DFT results

TiRh₈Sn₂ (#71) by DFT (r2SCAN) → field gradient Vzz (Ti) -0.79 ×10²¹ V/m², field gradient's asymmetry (Ti) 0.73, quadrupole coupling size (Ti) 4.73 MHz, highest NQR line (Ti) 0.956 MHz, field gradient Vzz (Sn) -10.8 ×10²¹ V/m², field gradient's asymmetry (Sn) 0.09
BaZr(BO3)2 (R-3c) by DFT (r2SCAN) → field gradient Vzz (O) -5.38 ×10²¹ V/m², field gradient's asymmetry (O) 0.93, quadrupole coupling size (O) 3.33 MHz, highest NQR line (O) 0.892 MHz
TiW₂ (#69) by DFT (r2SCAN) → field gradient Vzz (Ti) 3.17 ×10²¹ V/m², field gradient's asymmetry (Ti) 0.64, quadrupole coupling size (Ti) 18.9 MHz, highest NQR line (Ti) 3.88 MHz, field gradient Vzz (W) -5.09 ×10²¹ V/m², field gradient's asymmetry (W) 0.40
filled skutterudite SrFe₄Sb₁₂ by DFT (r2SCAN) → field gradient Vzz (Sr) 0.00 ×10²¹ V/m², field gradient Vzz (Fe) 4.48 ×10²¹ V/m², field gradient's asymmetry (Fe) 0.00, field gradient Vzz (Sb) -17.6 ×10²¹ V/m², field gradient's asymmetry (Sb) 0.40, quadrupole coupling size (Sb) 231 MHz
YZr₅ (#189) by DFT (r2SCAN) → field gradient Vzz (Y) 4.85 ×10²¹ V/m², field gradient's asymmetry (Y) 0.00
Bi₃Mg₂Sb₃O₁₄ (#166) by DFT (r2SCAN) → field gradient Vzz (Bi) -26.6 ×10²¹ V/m², field gradient's asymmetry (Bi) 0.59, quadrupole coupling size (Bi) 271 MHz, highest NQR line (Bi) 43.9 MHz, field gradient Vzz (Sb) -14.9 ×10²¹ V/m², field gradient's asymmetry (Sb) 0.18
Ba₂GaBi₅ (#107) by r2SCAN+rVV10 → field gradient Vzz (Ba) -3.11 ×10²¹ V/m², field gradient's asymmetry (Ba) 0.14, quadrupole coupling size (Ba) 17.8 MHz, highest NQR line (Ba) 8.92 MHz, field gradient Vzz (Ga) -0.71 ×10²¹ V/m², field gradient's asymmetry (Ga) 0.00
YFeF₅ (#15) by r2SCAN+U → field gradient Vzz (Y) -4.84 ×10²¹ V/m², field gradient's asymmetry (Y) 0.61, field gradient Vzz (Fe) 14.8 ×10²¹ V/m², field gradient's asymmetry (Fe) 0.49
C3H9B3Cl9N3Si3 (R3c) by r2SCAN+rVV10 → field gradient Vzz (C) -1.20 ×10²¹ V/m², field gradient's asymmetry (C) 0.16, field gradient Vzz (N) 3.53 ×10²¹ V/m², field gradient's asymmetry (N) 0.50, quadrupole coupling size (N) 1.75 MHz, highest NQR line (N) 1.53 MHz
BaSr₂Zn₂Ga₂ (#166) by r2SCAN+rVV10 → field gradient Vzz (Ba) -9.76 ×10²¹ V/m², field gradient's asymmetry (Ba) 0.00, quadrupole coupling size (Ba) 55.7 MHz, highest NQR line (Ba) 27.9 MHz, field gradient Vzz (Sr) 2.33 ×10²¹ V/m², field gradient's asymmetry (Sr) 0.00
Cs₂Rh₂NpS₆ (#12) by r2SCAN+rVV10 → field gradient Vzz (Cs) -18.5 ×10²¹ V/m², field gradient's asymmetry (Cs) 0.09, quadrupole coupling size (Cs) 1.53 MHz, highest NQR line (Cs) 0.328 MHz, field gradient Vzz (Rh) -1.13 ×10²¹ V/m², field gradient's asymmetry (Rh) 0.96
NaZnCrF6 (P-31c) by r2SCAN+U → field gradient Vzz (Na) -0.063 ×10²¹ V/m², field gradient's asymmetry (Na) 0.00, quadrupole coupling size (Na) 0.158 MHz, highest NQR line (Na) 0.079 MHz, field gradient Vzz (Zn) 2.24 ×10²¹ V/m², field gradient's asymmetry (Zn) 0.00
CaMg2Cu2Ge2 (R-3m) by DFT (r2SCAN) → field gradient Vzz (Ca) -0.30 ×10²¹ V/m², field gradient's asymmetry (Ca) 0.00, quadrupole coupling size (Ca) 0.300 MHz, highest NQR line (Ca) 0.064 MHz, field gradient Vzz (Mg) 0.50 ×10²¹ V/m², field gradient's asymmetry (Mg) 0.00
Na₂PSeS₂ (#12) by DFT (r2SCAN) → field gradient Vzz (P) -0.41 ×10²¹ V/m², field gradient's asymmetry (P) 0.62, field gradient Vzz (Se) 48.7 ×10²¹ V/m², field gradient's asymmetry (Se) 0.09, field gradient Vzz (S) 19.5 ×10²¹ V/m², field gradient's asymmetry (S) 0.15
Cs₂BeBr₄ (#11) by r2SCAN+rVV10 → field gradient Vzz (Be) 0.12 ×10²¹ V/m², field gradient's asymmetry (Be) 0.28, quadrupole coupling size (Be) 0.154 MHz, highest NQR line (Be) 0.078 MHz
VMoCr₂ (#123) by DFT (r2SCAN) → field gradient Vzz (V) 0.03 ×10²¹ V/m², field gradient Vzz (Mo) -0.05 ×10²¹ V/m², field gradient's asymmetry (Mo) 0.00, quadrupole coupling size (Mo) 0.028 MHz, highest NQR line (Mo) 0.009 MHz, field gradient Vzz (Cr) -0.12 ×10²¹ V/m²
Cs(NH₃)₂Te (#15) by r2SCAN+rVV10 → field gradient Vzz (Cs) -10.3 ×10²¹ V/m², field gradient's asymmetry (Cs) 0.54, quadrupole coupling size (Cs) 0.854 MHz, highest NQR line (Cs) 0.177 MHz, field gradient Vzz (N) -7.27 ×10²¹ V/m², field gradient's asymmetry (N) 0.04
Mn₃Zn₂N (#213) by DFT (r2SCAN) → field gradient Vzz (Mn) 3.87 ×10²¹ V/m², field gradient's asymmetry (Mn) 0.28, quadrupole coupling size (Mn) 30.8 MHz, highest NQR line (Mn) 9.11 MHz, field gradient Vzz (Zn) 0.78 ×10²¹ V/m², field gradient's asymmetry (Zn) 0.21
Sr5Zn5Ga2 (C2/m) by DFT (r2SCAN) → field gradient Vzz (Ga) 6.23 ×10²¹ V/m², field gradient's asymmetry (Ga) 0.49, quadrupole coupling size (Ga) 25.8 MHz, highest NQR line (Ga) 13.4 MHz
PdPtAgAl (#99) by DFT (r2SCAN) → field gradient Vzz (Al) -0.94 ×10²¹ V/m², field gradient's asymmetry (Al) 0.00, quadrupole coupling size (Al) 3.34 MHz, highest NQR line (Al) 1.00 MHz
Ta2CoP (P21/m) by DFT (r2SCAN) → field gradient Vzz (Co) -3.53 ×10²¹ V/m², field gradient's asymmetry (Co) 0.83, quadrupole coupling size (Co) 35.8 MHz, highest NQR line (Co) 7.11 MHz, field gradient Vzz (P) -0.90 ×10²¹ V/m², field gradient's asymmetry (P) 0.42
Mg₂ZrIn (#123) by DFT (r2SCAN) → field gradient Vzz (Mg) 1.53 ×10²¹ V/m², field gradient's asymmetry (Mg) 0.52, quadrupole coupling size (Mg) 7.35 MHz, highest NQR line (Mg) 2.10 MHz, field gradient Vzz (Zr) 1.27 ×10²¹ V/m², field gradient's asymmetry (Zr) 0.00
Ge₂AsTe₄ (#12) by r2SCAN+rVV10 → field gradient Vzz (Ge) 1.05 ×10²¹ V/m², field gradient's asymmetry (Ge) 0.15, quadrupole coupling size (Ge) 5.00 MHz, highest NQR line (Ge) 0.832 MHz, field gradient Vzz (As) 2.62 ×10²¹ V/m², field gradient's asymmetry (As) 0.94
TiAu₄Zn (#12) by DFT (r2SCAN) → field gradient Vzz (Ti) 1.98 ×10²¹ V/m², field gradient's asymmetry (Ti) 0.17, quadrupole coupling size (Ti) 11.8 MHz, highest NQR line (Ti) 2.52 MHz, field gradient Vzz (Zn) -2.03 ×10²¹ V/m², field gradient's asymmetry (Zn) 0.18